Within r²SCAN, ZrScN (P-6m2, hexagonal) is found to have a line resistivity at 8 nm linewidth and 300 K (square cross-section, r2SCAN with any spin-orbit coupling correction) of 64.1 μΩ cm, an electron Drude lifetime τD at T = 300 K from r2SCAN, with spin–orbit correction if any of 21.7 fs, an electrical resistivity due to phonon scattering at 77 K in the Ziman approximation, using r2SCAN with any correction for spin-orbit interaction of 7.91 μΩ cm, a ħω_p (r2SCAN, incl. any SOC correction) of 2.16 eV, a phonon-limited (1/ρ)(dρ/dT) at T = 300 K of 0.378 % per K and a maximum-to-minimum directional resistivity ratio from r2SCAN with any spin-orbit coupling correction of 3.79.
Ag4Na8K (I4/mmm, tetragonal) was studied in r²SCAN, where its line resistivity at 8 nm linewidth and 300 K (square cross-section, r2SCAN with any spin-orbit coupling correction) equals 12.4 μΩ cm, its electron Drude lifetime τD at T = 300 K from r2SCAN, with spin–orbit correction if any equals 22.7 fs, its electron-phonon resistivity at 77 K in the Ziman approximation equals 1.94 μΩ cm, its ħω_p (r2SCAN, incl. any SOC correction) equals 4.94 eV, its phonon-limited TCR at 300 K (r2SCAN, including any SOC correction) equals 0.342 % per K and its maximum-to-minimum directional resistivity ratio from r2SCAN with any spin-orbit coupling correction equals 3.43.
Within r²SCAN, Ti3Zn4Al5 (Pmmm) (spin-orbit: if heavy) is found to have a line resistivity at 8 nm linewidth and 300 K (square cross-section, r2SCAN with any spin-orbit coupling correction) of 23.7 μΩ cm.
Within r²SCAN, full-Heusler InTiNi2 is found to have a line resistivity at 8 nm linewidth and 300 K (square cross-section, r2SCAN with any spin-orbit coupling correction) of 63.9 μΩ cm, an electron Drude lifetime τD at T = 300 K from r2SCAN, with spin–orbit correction if any of 5.7 fs, an electrical resistivity due to phonon scattering at 77 K in the Ziman approximation, using r2SCAN with any correction for spin-orbit interaction of 11.18 μΩ cm, a ħω_p (r2SCAN, incl. any SOC correction) of 3.93 eV, a phonon-limited TCR at 300 K (r2SCAN, including any SOC correction) of 0.348 % per K and a maximum-to-minimum directional resistivity ratio from r2SCAN with any spin-orbit coupling correction of 1.00.